Calculated properties

We ran PBEsol on InAlP2 in P-4m2 and found that its cell volume V is 91.01 Å³, its number of formula units Z is 1 and its volume per atom is 22.75 Å³.

When Li2ZnGe2O6 in P2 is calculated with PBE, the volume of the conventional unit cell is 160.5 Å³ and the number of formula units Z is 1.

We ran MACE-MPA-0 (machine-learned potential) on Cs2SrZnI2Br4 in I4/mmm and found that its unit cell volume (Z = 2) is 805.9 Å³.

We ran r2SCAN on BiCrO3 in R3c and found that its unit cell volume (hexagonal axes, 30 atoms) is 357.3 Å³.

We ran r2SCAN on Pd2O(SO4) in I4_1/a and found that its volume of the unit cell is 384.6 Å³, its number of atoms in the cell is 32 and its volume per atom is 12.02 Å³.

When Mg2Al in P21/m is calculated with SevenNet-l3i5 (machine-learned potential), the volume of the unit cell (Z = 2) is 125.2 Å³.

When BaSO4 in Pnma is calculated with HSE06, the unit cell volume (Z = 4) is 353.3 Å³.

When Y4NS3 in Cmmm is calculated with HISS, the unit-cell volume (16 atoms) is 308.8 Å³.

When SnGe3SSe2Te in Pmm2 is calculated with PET-OMat-S (machine-learned potential), the conventional cell volume is 203.9 Å³ and the number of formula units Z is 1.

When C10H16N10OS2 in P-1 is calculated with r2SCAN+rVV10, the cell volume is 780.8 Å³ and the number of formula units Z is 2.

We ran HSE06 on Sr2InTaO6 in I4/m and found that its unit cell volume is 267.8 Å³ and its number of atoms in the cell is 20.

We ran PBE on GdPt9 in R-3m and found that its unit-cell volume (hexagonal axes) is 1040 Å³ and its number of atoms in the cell is 60.

When InNb2S4 in Imm2 is calculated with r2SCAN+rVV10, the unit cell volume (Z = 2) is 304.4 Å³ and the volume per atom is 21.74 Å³.

When gamma-brass Ag5Zn8 is calculated with PBEsol, the volume of the conventional unit cell (Z = 4) is 785.5 Å³ and the volume per atom is 15.11 Å³.

We ran PBEsol on Ni7GaAs2 in I4/mmm and found that its unit cell volume (20 atoms) is 244.2 Å³.

When RhIr(CN)4 in I4/m is calculated with r2SCAN+rVV10, the unit-cell volume is 287.2 Å³, the number of formula units Z is 2 and the volume per atom is 14.36 Å³.

When CaAg2TeSe4 in Imma is calculated with PBEsol, the unit cell volume (Z = 4) is 730.1 Å³.

We ran PBEsol on PdAu2Sn4 in R-3m and found that its unit cell volume (hexagonal axes) is 474.3 Å³ and its number of formula units Z is 3.

We ran r2SCAN on Mg2SeS5 in C2/c and found that its unit-cell volume is 660.5 Å³, its number of atoms in the cell is 32 and its volume per atom is 20.64 Å³.

We ran HSE06 on SrPb2Te3 in P-3m1 and found that its unit cell volume is 214.3 Å³ and its number of formula units Z is 1.

When Ta8ZrNb in P-1 is calculated with PBEsol, the conventional cell volume (Z = 1) is 180.2 Å³.

We ran PBEsol on LiMg6MnO8 in P4/mmm and found that its cell volume V (Z = 1) is 147.9 Å³.

When Zr2TiPdSi4 in Pm is calculated with PET-OMAD-S (machine-learned potential), the cell volume V is 128.2 Å³ and the number of atoms in the cell is 8.

When NaBe4AlP4 in I-4m2 is calculated with r2SCAN+rVV10, the unit cell volume (Z = 2) is 315.6 Å³.

We ran PET-OMat-S (machine-learned potential) on Ga3BAs4 in R3m and found that its unit cell volume (hexagonal axes, 24 atoms) is 510.2 Å³ and its volume per atom is 21.26 Å³.

When GaHfN in P3m1 is calculated with r2SCAN, the volume of the conventional unit cell (9 atoms) is 125.3 Å³.

We ran r2SCAN0 on LiCl in P6_3/mmc and found that its unit cell volume is 65.92 Å³, its number of formula units Z is 2 and its volume per atom is 16.48 Å³.

We ran PBE on antifluorite Na2O and found that its unit cell volume (12 atoms) is 176.2 Å³.

We ran r2SCAN on CaTaIr in P4/nmm and found that its unit cell volume is 141.1 Å³ and its number of formula units Z is 2.

We ran PBE on Rb2AgCrF6 in Fm-3m and found that its unit cell volume is 672.8 Å³ and its number of formula units Z is 4.

When Ta3NbAl8 in P3m1 is calculated with PET-OMat-S (machine-learned potential), the conventional cell volume is 190.1 Å³ and the number of formula units Z is 1.

When 6R-CaSi2 in R-3m is calculated with rVV10, the unit-cell volume (hexagonal axes) is 399.1 Å³ and the number of atoms in the cell is 18.